## indium aluminum nitride In5AlN6 in P-4m2
DFT (PBEsol) results
unit cell volume (Z = 1): 174.6 Å³

## barium gadolinium cobalt oxide Ba4Gd2Co2O11 in C2
r2SCAN meta-GGA results
unit cell volume (Z = 2): 636.5 Å³